Computed values

Crystal, Symmetry, Case, Method, Remark, Result
Ba2Rh3PdSn4, "P-4m2, no. 115", -, DFT (r2SCAN), "metallic, and in good metals electrons carry most of the heat", minimum lattice thermal conductivity 0.43 W/(m K)
CaVSi2O7, "C2, no. 5", -, r2SCAN+U, -, Curie temperature 11 K; mean field temperature 16 K; Curie Weiss temperature 16 K; magnon bandwidth 15 meV; spin wave stiffness 35 meV Å²; exchange stiffness 0.11 pJ/m
NaReH2Cl8, P-1, -, r2SCAN+rVV10, -, nearest neighbours (H–Cl) 1.30 Å; nearest neighbours (Re–Cl) 2.30 Å; nearest neighbours (Na–Cl) 2.75 Å
Pnma TiB(001) on Fm-3m ThP(100), -, -, r2SCAN+rVV10, -, work of separation 2.60 J/m²; shortest distance across 2.04 Å; contact potential 1.04 eV
Zr2Ti3CrN6, "C2/m, no. 12", "Cr_Zr (q = 0), supercell size: 24 atoms", hybrid DFT (HSE06), doubtful, net spin moment of the cell 5.95 μB; largest spin moment on one atom 2.603 μB
Tl3ErTm2Te6, C2/m, -, hybrid DFT (HSE06), 4f levels left out, calculated band gap 0.97 eV
Mg2InIrO6, "R3, no. 146", -, hybrid DFT (HSE06), -, calculated least direct gap 1.55 eV
a-Ge0.32As0.23Se0.45, -, -, a learned potential, -, density 4.478 g/cm³; number density 35.478 atoms/nm³; mean coordination 2.890
F-43m SiC(110)/P63mc BeO(11-20) junction, -, -, r2SCAN+rVV10, -, work of separation 0.75 J/m²; shortest distance across 1.68 Å; interface dipole 1.43 eV
"a-B–C–H (7 at.% B, 74 at.% C and 19 at.% H, ρ = 2.886 g/cm³)", -, -, r2SCAN+rVV10, a learned potential made the glass; the glass is under strong stress; this method failed its lab check; its conductivities tend to be low, Allen-Feldman thermal conductivity (600 K) 3.22 W/(m K)
L12 VNi3, Pm-3m, -, SevenNet-l3i5 (machine-learned potential), without LO-TO splitting, highest zone-center phonon 275 cm-1
Cu2Au3Zn3, "P-62m, no. 189", -, DFT (r2SCAN), -, resistivity times mean free path along worst axis 13.5 ×10⁻¹⁶ Ω m²